Calculated properties

A neutral Re-site vacancy (V(Re)) in MgZn2-type TmRe2 (site 6h at 0.83 0.66 0.25, Re-rich) was studied in r²SCAN, where its unrelaxed formation energy equals 3.57 eV and its change of net moment without 4f moments equals 0.0 μB.
A neutral Sc-site vacancy (V(Sc)) in hexagonal Sc-In compound Sc2In [P63/mmc] (site 2c at 1/3 2/3 0.25, Sc-rich) was studied in r²SCAN, where its unrelaxed formation energy equals 1.72 eV and its change of net moment equals -3.3 μB.
A neutral O vacancy in C20H24CuN18O8 [P-1] (site 2i at 0.23 0.55 0.92, O-rich) was studied in r2SCAN+rVV10, where its unrelaxed formation energy equals 1.65 eV and its change of net moment equals 0.0 μB.
Within r²SCAN, a neutral Au-site vacancy (V(Au)) in hexagonal Zr-Au-Ga compound ZrAuGa [P63/mmc] (Au-rich) is found to have a unrelaxed formation energy of 2.26 eV and a change of net moment of 0.7 μB.